DFT results

PBEsol run on AuPt (space group R-3m) finished: volume of the unit cell (hexagonal axes) = 95.60 Å³, number of formula units Z = 3
PBEsol run on VRuSi (space group I4mm) finished: volume of the unit cell (Z = 2) = 75.22 Å³
PBEsol run on Ni5Pt2Co2 (space group C2/m) finished: volume of the unit cell (Z = 2) = 208.1 Å³
HSE06 run on ordered BaAl0.25In0.75SnH (space group P3m1) finished: volume of the unit cell (16 atoms) = 417.8 Å³
PBEsol run on Ga2Mg4AsPN8 (space group Pm) finished: volume of the unit cell (Z = 1) = 182.5 Å³
r2SCAN run on HoInO3 (space group P63cm) finished: volume of the unit cell = 414.6 Å³, number of formula units Z = 6
r²SCAN+U run on Pu3CdRb2O12 (space group P-1) finished: volume of the unit cell = 326.2 Å³, number of formula units Z = 1
r2SCAN run on CdSn4STe4 (space group R3m) finished: volume of the unit cell (hexagonal axes, 30 atoms) = 892.2 Å³
r2SCAN run on Gd2Ti4O11 (space group C2/c) finished: volume of the unit cell (68 atoms) = 807.2 Å³, volume per atom = 11.87 Å³
r2SCAN run on GaCoHfMg (space group F-43m) (remark: doubtful: a missing or small moment may come from starting with too little spin, or none) finished: volume of the unit cell = 251.0 Å³, number of atoms in the cell = 16
r²SCAN+rVV10 run on VAg3Se4 (space group P-43m) finished: volume of the unit cell (Z = 1) = 225.4 Å³, volume per atom = 28.18 Å³
r²SCANh run on SnPb2STeSe (space group Cm) finished: volume of the unit cell (Z = 4) = 724.2 Å³, volume per atom = 30.17 Å³
rev-vdW-DF2 run on Nb2CCl2 (space group R-3m) finished: volume of the unit cell (hexagonal axes, 15 atoms) = 250.8 Å³
r²SCANh run on Bi2TeO6 (space group P21/c) finished: volume of the unit cell (Z = 2) = 236.5 Å³
r2SCAN run on SnCuTb3S7 (space group P63) finished: volume of the unit cell = 515.3 Å³, number of formula units Z = 2
r²SCAN+rVV10 run on SnSiO3 (space group R-3) finished: volume of the unit cell (hexagonal axes) = 399.3 Å³, number of atoms in the cell = 30, volume per atom = 13.31 Å³
PBEsol run on ordered Mg0.75Hg0.25TiN2 (space group P1) finished: volume of the unit cell = 204.1 Å³, number of atoms in the cell = 16
PBEsol run on HgMg2SSe2 (space group Cmc21) finished: volume of the unit cell = 619.3 Å³, number of atoms in the cell = 24, volume per atom = 25.81 Å³
vdW-DF-cx run on TlCdCsF4 (space group I4mm) finished: volume of the unit cell = 281.9 Å³, number of formula units Z = 2
PBE run on In2Ba3O5I2 (space group I4/mmm) finished: volume of the unit cell (Z = 2) = 575.0 Å³
r2SCAN run on ZrAl3-type Pd3Tl (space group I4/mmm) finished: volume of the unit cell = 264.3 Å³, number of atoms in the cell = 16, volume per atom = 16.52 Å³
r2SCAN run on CrAlZnS4 (space group Imma) finished: volume of the unit cell (Z = 4) = 500.9 Å³
r2SCAN run on SrBaO2 (space group R-3m) finished: volume of the unit cell (hexagonal axes) = 232.2 Å³, number of formula units Z = 3
r²SCAN+rVV10 run on Cd2Mg2Te3S (space group C2) finished: volume of the unit cell = 497.3 Å³, number of formula units Z = 2
r2SCAN run on Ag2GeS3 (space group Cc) finished: volume of the unit cell = 533.5 Å³, number of atoms in the cell = 24, volume per atom = 22.23 Å³
PBEsol run on Li4NbTi3 (space group Im-3m) finished: volume of the unit cell (16 atoms) = 242.0 Å³, volume per atom = 15.13 Å³
PBEsol+D3(BJ) run on LaAgSTe (space group P21/c) finished: volume of the unit cell = 376.4 Å³, number of atoms in the cell = 16, volume per atom = 23.52 Å³
PBEsol run on NiRu5 (space group P-6m2) finished: volume of the unit cell (Z = 1) = 77.59 Å³
TPSS run on hcp chromium finished: volume of the unit cell = 23.08 Å³, number of atoms in the cell = 2, volume per atom = 11.54 Å³
r2SCAN run on CrHfB4 (space group P6/mmm) finished: volume of the unit cell = 53.22 Å³, number of atoms in the cell = 6
rev-vdW-DF2 run on HfGe5N8 (space group R-3m) finished: volume of the unit cell (hexagonal axes) = 461.6 Å³, number of atoms in the cell = 42, volume per atom = 10.99 Å³
PBE run on 4H diamond (C) (space group P63/mmc) finished: volume of the unit cell = 45.62 Å³, number of atoms in the cell = 8